Computed values

Ba4Pt2Ag5 (P2/m)
functional: r2SCAN
R at λ = 450 nm: 44 %
R at λ = 550 nm: 43 %
R at λ = 633 nm: 46 %
R at λ = 650 nm: 46 %

ordered Mg2In2.5Al0.5 (P4/m)
functional: r2SCAN
R at λ = 450 nm: 87 %
R at λ = 550 nm: 87 %
R at λ = 633 nm: 85 %
R at λ = 650 nm: 85 %

Zn7Al2 (P-31m)
functional: r2SCAN
R at λ = 450 nm: 78 %
R at λ = 550 nm: 79 %
R at λ = 633 nm: 91 %
R at λ = 650 nm: 92 %

Y2MgCo (P4/mmm)
functional: r2SCAN
R at λ = 450 nm: 53 %
R at λ = 550 nm: 51 %
R at λ = 633 nm: 48 %
R at λ = 650 nm: 49 %

GaSn2Ge (I-42d)
functional: r2SCAN
R at λ = 450 nm: 37 %
R at λ = 550 nm: 31 %
R at λ = 633 nm: 34 %
R at λ = 650 nm: 35 %

Yb2Se3 (Fddd)
functional: r2SCAN+rVV10
R at λ = 450 nm: 20 %
R at λ = 550 nm: 11 %
R at λ = 633 nm: 11 %
R at λ = 650 nm: 10 %

Pd6Zn5Sb (Cmmm)
functional: r2SCAN
R at λ = 450 nm: 46 %
R at λ = 550 nm: 47 %
R at λ = 633 nm: 59 %
R at λ = 650 nm: 62 %

Ac2Mg6Si3 (P-62m)
functional: r2SCAN
R at λ = 450 nm: 55 %
R at λ = 550 nm: 61 %
R at λ = 633 nm: 59 %
R at λ = 650 nm: 59 %